First-principles data

According to rev-vdW-DF2, rhombohedral Sn3Ge3Pb2 (R3m, No. 160) has a volume of the unit cell (hexagonal axes) of 792.8 Å³, a number of formula units Z of 3 and a volume per atom of 33.03 Å³.
At the GGA-PBEsol level, orthorhombic Ti3Ir2CoGa2Al (Amm2, No. 38) shows a volume of the unit cell (Z = 2) of 256.5 Å³.
According to r²SCAN, rhombohedral Sc3SiTe2 (R-3m, No. 166) has a volume of the unit cell (hexagonal axes) of 432.5 Å³ and a number of formula units Z of 3.
According to HSE, orthorhombic CaPdSi3 (calcium palladium silicide) (Cmmm, No. 65) has a volume of the unit cell (Z = 4) of 364.5 Å³.
At the optB88-vdW level, CrPI (P-6m2) shows a volume of the unit cell (Z = 2) of 153.8 Å³.
According to r²SCAN, orthorhombic Au2TlP2 (gold thallium phosphide) (Cmcm, No. 63) has a volume of the unit cell (20 atoms) of 428.0 Å³.
According to revPBE, hexagonal Ca-Mg-Ta compound CaMg4Ta (P-6m2, No. 187) has a volume of the unit cell of 299.1 Å³ and a number of atoms in the cell of 12.
According to GGA-PBE, AgAuF8 (C2/c) has a volume of the unit cell (Z = 4) of 650.4 Å³.
According to r²SCAN, trigonal Au-In-Sn compound Au3In2Sn4 (P3m1, No. 156) has a volume of the unit cell (Z = 1) of 221.8 Å³.
According to SevenNet-l3i5+D3(BJ) (machine-learned potential), tetragonal CaBaHf2O6 (calcium barium hafnium oxide) (P4/mmm, No. 123) has a volume of the unit cell of 141.0 Å³, a number of atoms in the cell of 10 and a volume per atom of 14.10 Å³.
At the r²SCAN level, cubic SbNa3 (Fm-3m, No. 225) shows a volume of the unit cell of 412.0 Å³, a number of formula units Z of 4 and a volume per atom of 25.75 Å³.
At the r²SCAN level, cubic Re-Co-Be compound ReCo2Be20 (Fd-3m, No. 227) shows a volume of the unit cell (184 atoms) of 1579 Å³.
According to GGA-PBEsol, Na3LuCl6 (R3) has a volume of the unit cell (hexagonal axes, 30 atoms) of 759.7 Å³.
At the SevenNet-l3i5 (machine-learned potential) level, monoclinic lead sulphite (P2_1/m, No. 11) shows a volume of the unit cell of 155.7 Å³, a number of atoms in the cell of 10 and a volume per atom of 15.57 Å³.
According to GGA-PBEsol, tetragonal Ba-Mg-Al compound BaMgAl (I4/mmm, No. 139) has a volume of the unit cell (12 atoms) of 369.3 Å³.
According to r²SCAN, Sr6Bi2Ga12O27 (R3) has a volume of the unit cell (hexagonal axes, Z = 3) of 2070 Å³ and a volume per atom of 14.68 Å³.
According to rSCAN, tetragonal Sn2Si3Ge5 (I-4m2, No. 119) has a volume of the unit cell of 483.0 Å³ and a number of formula units Z of 2.
At the r²SCAN level, hexagonal Pr-Pd-Zn compound PrPdZn (P-62m, No. 189) shows a volume of the unit cell of 191.1 Å³ and a number of formula units Z of 3.
According to GGA-PBEsol, monoclinic PbCd4S5 (lead cadmium sulfide) (C2/m, No. 12) has a volume of the unit cell (Z = 2) of 414.6 Å³.
At the r2SCAN+D4 level, α-tin(II) oxide (P4/nmm, No. 129) shows a volume of the unit cell (Z = 2) of 69.44 Å³ and a volume per atom of 17.36 Å³.
According to SevenNet-l3i5 (machine-learned potential), tetragonal Ca5OS4 (I4/mmm, No. 139) has a volume of the unit cell of 434.6 Å³, a number of formula units Z of 2 and a volume per atom of 21.73 Å³.
According to rev-vdW-DF2, Al2B2N3Sb (P-6m2) has a volume of the unit cell of 114.6 Å³ and a number of formula units Z of 1.
At the MACE-MPA-0 (machine-learned potential) level, cubic manganese ditelluride (Pa-3, No. 205) shows a volume of the unit cell of 300.1 Å³, a number of formula units Z of 4 and a volume per atom of 25.01 Å³.
At the HSE level, Cs3RbTeSSe4 (Cm) shows a volume of the unit cell (20 atoms) of 791.1 Å³.
According to r2SCAN+rVV10, Fr2LiAmI6 (Fm-3m) has a volume of the unit cell (Z = 4) of 1726 Å³.
According to r²SCAN, tetragonal AgAlSiS4 (I-4, No. 82) has a volume of the unit cell (Z = 2) of 308.6 Å³.
At the r2SCAN+D3(BJ)-ATM level, monoclinic Sr2ZnO2Cl2 (C2/m, No. 12) shows a volume of the unit cell of 280.8 Å³ and a number of formula units Z of 2.
According to r²SCAN, tetragonal silicon(IV) oxide (I-42d, No. 122) has a volume of the unit cell of 179.3 Å³, a number of formula units Z of 4 and a volume per atom of 14.94 Å³.
At the rSCAN level, AuGaSe2 (P42/m) shows a volume of the unit cell (8 atoms) of 248.9 Å³.
At the MACE-MPA-0 (machine-learned potential) level, α-cristobalite-like carbon dioxide (P4_12_12, No. 92) shows a volume of the unit cell (Z = 4) of 96.54 Å³.
At the PET-OMat-S (machine-learned potential) level, trigonal CaMn2Sb2 (calcium manganese antimonide) (P-3m1, No. 164) shows a volume of the unit cell (5 atoms) of 133.7 Å³.
According to r²SCAN, tetragonal NaRuSi (sodium ruthenium silicide) (P4/nmm, No. 129) has a volume of the unit cell (6 atoms) of 116.4 Å³.